With r2SCAN+rVV10, we obtain for a chemically disordered alloy of Sr$_{0.333}$Ca$_{2.667}$SiO (Pnma) (remark: The cell didn't keep the structure that is given, since the atoms of one kind of site moved 0.18 Å together, so its values are those of a distorted form) an enthalpy of mixing of 10.0 meV atom⁻¹, an enthalpic interaction parameter of 0.169 eV per shared site, a ρ$_{calc}$ of 2.84 g cm⁻³ and an excess volume relative to Vegard's law of 0.1 %. Calculations on ZrSnGe (P-1) with r²SCAN yield a net spin moment of 0.00 μB/atom.